Computed values

Crystal & Symmetry & Functional & Result \\
\hline
orthorhombic YNiGa & Pnma & r2SCAN & unit-cell volume 213.8 Å³; number of formula units Z 4; volume per atom 17.82 Å³ \\
monoclinic LiSbS & P2$_1$/m & HSE06 & unit-cell volume 140.4 Å³; number of formula units Z 2; volume per atom 23.40 Å³ \\
monoclinic KNa$_2$Ga$_3$Te$_6$ & C2/m & PBEsol & unit-cell volume 673.2 Å³; number of formula units Z 2; volume per atom 28.05 Å³ \\
tetragonal TiRhCu$_2$ & I4/mmm & WC & unit-cell volume 102.9 Å³; number of atoms in the cell 8 \\